Crystal & Symmetry & Case & Method & Remark & Result \\
\hline
Y$_{2}$GaSn & Amm2 & - & r²SCAN & - & mean atomic volume 25.7 Å³/atom \\
CuAlBr$_{4}$ & P$\bar{4}$2c & - & r²SCAN and r²SCAN+rVV10 & - & static k value 4.9 \\
wurtzite GaN & P63mc & Be on Ga's site next to F on N's site & r²SCAN & - & E(d = 3.23 Å) − E(nearest pair) for q = +1 (lowest found) 0.86 eV; E(d = 3.73 Å) − E(nearest pair) for q = +1 (lowest found) 0.95 eV; E(d = 3.74 Å) − E(nearest pair) for q = +1 (lowest found) 0.94 eV; E(d = 4.54 Å) − E(nearest pair) for q = +1 (lowest found) 0.97 eV \\
SrCrSn$_{2}$F$_{8}$ & Pmmm & - & r²SCAN+U & - & ΔE$_{hull}$ 163 meV per atom; mass per unit volume 4.76 g/cm3; E$_{form}$ (SOC) -2.827 eV atom⁻¹ \\
La$_{3}$AgAl & C2/m & - & r²SCAN & - & EFG V$_{zz}$ (Ag) -3.92 ×10²¹ V/m²; η$_{Q}$(Ag) 0.87; EFG V$_{zz}$ (Al) 0.63 ×10²¹ V/m²; η$_{Q}$(Al) 0.54; abs(C$_{Q}$) for Al 2.24 MHz; highest pure quadrupole resonance frequency of aluminum 0.639 MHz \\
Pb$_{4}$Zr$_{2}$Sb$_{2}$O$_{13}$ & Imm2 & - & r²SCAN & - & m*$_{DOS}$ (electrons) 0.37 mₑ; electron effective density of states (Nc) at room temperature 5.8e+18 per cm³; energy of the next conduction band above the lowest one 1.66 eV; hole eff. mass 1.5 mₑ; hole DOS mass m$_{dh}$ 1.5 mₑ; effective density of states at the valence band edge at room temperature 4.8e+19 per cm³ \\
PbCdF$_{6}$ & R$\bar{3}$ & - & r²SCAN & - & in-plane (ab) electron effective mass 0.67 mₑ; m$_{e}$* along c 0.59 mₑ \\
SrScPt2Zn2 & P-3m1 & - & r²SCAN & - & real part ε$_{1}$ of the complex permittivity for 633 nm light -3.3; optical dielectric constant (imaginary part, 633 nm) 15 \\
Sr$_{4}$InGa$_{2}$ & R$\bar{3}$m & - & r²SCAN & - & EFG V$_{zz}$ (In) -0.66 ×10²¹ V/m²; η$_{Q}$(In) 0.00; abs(C$_{Q}$) for In 12.4 MHz; highest pure quadrupole resonance frequency of indium 2.07 MHz; EFG V$_{zz}$ (Ga) -0.77 ×10²¹ V/m²; η$_{Q}$(Ga) 0.00 \\
CaNi6As4 & P-6m2 & - & r²SCAN & - & mean atomic volume 13.7 Å³/atom \\
SrNi$_{2}$TeO$_{6}$ & R3 & - & HSE06 & - & size of the largest magnetic moment inside any nickel atomic sphere 1.71 μB \\
wittichenite-type Cu$_{3}$SbS$_{3}$ & - & - & HSE06 & - & high-frequency dielectric constant ε$_{∞}$ 7.77; refractive index 2.79; refractive index anisotropy (Δn) 0.305; normal-incidence reflectance below the band gap 0.223; α$_{el}$ 22.2 Å³ per formula unit \\
Ag2CdGeS4 & Pmn21 & Pm on Cd's site, in the growth that favours it most & r²SCAN with HSE06 band edges & further charges may be stable & defect formation energy with E$_{F}$ halfway between the VBM and CBM 0.84 eV \\
YMgAl$_{2}$ & P4/mmm & - & r²SCAN & - & bare plasma frequency ω$_{pl}$ 4.97 eV; root mean square (RMS) electron velocity on the Fermi surface 8.32 ×10⁵ m/s; resistivity–mean free path product (ρλ) 17.3 ×10⁻¹⁶ Ω m²; minimum plasma frequency 4.92 eV; largest principal value of ω$_{p}$ 5.06 eV; ρ × λ (best axis) 16.3 ×10⁻¹⁶ Ω m² \\
Pd5TeSe12 & C2/m & - & r²SCAN+rVV10 & - & Pd 4d projected DOS at the Fermi level (states/eV per Pd atom) 0.15; Te 5s projected DOS at the Fermi level (states/eV per Te atom) 0.026; Te 5p projected DOS at the Fermi level (states/eV per Te atom) 0.046; Se 4p projected DOS at the Fermi level (states/eV per Se atom) 0.16 \\
Ca2Cu4Ga3 & Cmce & - & r²SCAN & - & EFG V$_{zz}$ (Ca) 1.17 ×10²¹ V/m²; η$_{Q}$(Ca) 0.57; abs(C$_{Q}$) for Ca 1.16 MHz; highest pure quadrupole resonance frequency of calcium 0.239 MHz \\